Calculated properties

formula & functional & remark & electronic dielectric constant & static relative permittivity \\
\hline
amorphous Al60Mg33Si7 oxide & r2SCAN+rVV10 & a learned potential made the glass & 2.77 & 8.85 \\